HSE06+D3(BJ) gives MoNbTaZrS<sub>8</sub> in Pmm2 (remark: another spin order may be lower) a net magnetic moment of 0.76 μB per formula unit.

PBE predicts that SnZnNiCo in P4mm (remark: another spin order may be lower) has a magnetic moment of 0.74 μB per formula unit.

PBEsol predicts that TiCsBr<sub>3</sub> in P6<sub>3</sub>/mmc (remark: other calculations of this phase find no net moment) has a net moment per formula unit of 1.40 μB.

r²SCAN gives TiHfBa<sub>2</sub>O<sub>6</sub> in Fm-3m a magnetic moment of 0.00 μB per formula unit.

MS2 predicts that AlCo<sub>3</sub>B in Pm-3m (remark: other calculations of this phase find no net moment) has a total magnetic moment of 2.68 μB/formula unit.

r²SCAN gives In2MoO6 in P2/c a total spin moment of 0.00 μB per formula unit.

r2SCAN+U predicts that UInRbBr<sub>6</sub> in P-31c has a total magnetic moment of 2.00 μB per formula unit.

PBEsol predicts that Al<sub>3</sub>Cr<sub>4</sub> in I4/mmm (remark: other calculations of this phase find no net moment) has a net magnetic moment of 0.78 μB/formula unit.

PBEsol predicts that lithium orthoplumbate (Li<sub>4</sub>PbO<sub>4</sub>) in Cmcm has a total magnetic moment of 0.00 μB per formula unit.

PBE+U gives MnNa<sub>5</sub>O<sub>4</sub> in Pmn2<sub>1</sub> (remark: other calculations of this phase find no net moment) a magnetic moment of 4.0 μB per formula unit.

r²SCAN gives GeSiS<sub>3</sub> in P1 a magnetic moment per formula unit of 0.00 μB.

r²SCAN predicts that OsMg<sub>3</sub>H<sub>6</sub> in P6<sub>3</sub>/mmc has a total magnetic moment of 0.00 μB per formula unit.

r²SCAN predicts that CuMnCe<sub>2</sub>Si<sub>4</sub> in Amm2 (remark: another spin order may be lower) has a total magnetic moment per formula unit of 2.14 μB.

r2SCAN+rVV10 predicts that Ag<sub>2</sub>NO<sub>3</sub>Cl in Pnma has a net magnetic moment of 0.00 μB per formula unit.

r²SCAN predicts that ZnHgF<sub>4</sub> in I4<sub>1</sub>/a has a total spin moment per formula unit of 0.00 μB.

r²SCAN gives VScSr<sub>3</sub>O<sub>6</sub> in C2/c (remark: another spin order may be lower) a magnetic moment of 2.00 μB/formula unit.

r2SCAN+rVV10 gives InRh3Te2S3 in P212121 a total spin moment of 0.00 μB/formula unit.

PBE gives WUB<sub>4</sub> in Cmmm a net magnetic moment of 1.0 μB per formula unit.

r2SCAN+rVV10 gives YCaSb in I4/mmm a net moment of 0.62 μB/formula unit.

r2SCAN+rVV10 gives InBF4 in Pbcn a net magnetic moment of 0.00 μB per formula unit.

r2SCAN+rVV10 predicts that PtRb<sub>2</sub>Cs<sub>2</sub>H<sub>4</sub> in I4/mmm has a magnetic moment of 0.00 μB per formula unit.

r²SCAN gives ZnPd<sub>14</sub>V in P4/mmm a magnetic moment of 0.42 μB per formula unit.

r2SCAN+rVV10 predicts that SnCs<sub>5</sub>As<sub>3</sub> in Pnma has a total magnetic moment of 0.00 μB/formula unit.

revTPSS predicts that RbFe2P2 in I4/mmm (remark: the magnetic order is undecided) has a magnetic moment of 1.18 μB/formula unit.

r2SCAN+rVV10 predicts that Zr<sub>2</sub>Ho<sub>3</sub>Sb<sub>3</sub> in P6<sub>3</sub>/mcm (remark: 4f moments left out) has a total magnetic moment of 0.00 μB/formula unit.

r²SCAN predicts that Mn<sub>5</sub>VTi<sub>4</sub> in P4/mmm has a magnetic moment per formula unit of 3.8 μB.

r²SCAN gives dichromium pentafluoride (Cr<sub>2</sub>F<sub>5</sub>) in C2/c a total spin moment of 0.00 μB per formula unit.

PBE predicts that USiTe<sub>3</sub> in R-3 has a net magnetic moment of 0.00 μB per formula unit.

r2SCAN+U predicts that manganous oxide (MnO) in Cmmm has a total magnetic moment per formula unit of 0.00 μB.

r²SCAN predicts that LaCo2Ga2B in P4/mmm has a total magnetic moment of 1.81 μB/formula unit.

SCAN+rVV10 gives MnMg<sub>2</sub>CaSe<sub>4</sub> in Fmmm a total spin moment of 0.00 μB/formula unit.

r²SCAN predicts that La2MgAl2 in P4/mbm has a magnetic moment of 0.92 μB/formula unit.